crystal; space group; theory; remark; total moment μ_tot [μB per formula unit]
monoclinic Ca2Si2AsP3; C2; HSE; -; 0.00
tetragonal UMg2Ru2; I4/mmm; r²SCAN; -; 0.00
monoclinic Pr2NiTiO6; P21/c; r²SCAN+U; 4f moments left out; 0.00
Cs4SiBr3; I-43m; r²SCAN; -; 0.00
trigonal LiCeCu2P2; P-3m1; r²SCAN; -; 0.97
NiAu; P4/nmm; OFR2; other calculations of this phase find no net moment; 0.55
hexagonal LaNiAsH2; P-6m2; r²SCAN; -; 0.00
MnSc2CrO6; P21/c; r²SCAN; -; 0.00
hexagonal Ni2P; -; RPBE; -; 0.00
Y5Si2; C2/m; r²SCAN; -; 0.00
orthorhombic Sr18NiTi6Si2O36; Fmmm; r²SCAN; -; 0.00
rhombohedral Cs3LaIrO6; R-3c; GGA-PBEsol; -; 0.00